NiHgSe2 in #14 by r²SCAN+rVV10 → volume of the unit cell (Z = 2) 165.9 Å³, volume per atom 20.74 Å³
NbZrBaSe5 in #2 by r²SCAN → volume of the conventional unit cell (Z = 2) 444.3 Å³
In3B5As8 in #6 by GGA-PBE → cell volume V (Z = 1) 314.3 Å³
Ta3Si in #221 by GGA-PBEsol → unit cell volume 65.82 Å³, number of formula units Z 1, volume per atom 16.45 Å³
Au2SnBr8 in #2 by r²SCAN+D3(BJ) → cell volume V (Z = 1) 329.0 Å³
Mn2Te2Se in P-1 by r²SCAN+rVV10 → cell volume 477.2 Å³, number of formula units Z 4
PtSrBaGe in #160 by LDA → cell volume (hexagonal axes, Z = 3) 392.5 Å³
Zr6AgIn in Pm-3 by SevenNet-l3i5 (machine-learned potential) → cell volume V 177.8 Å³, number of formula units Z 1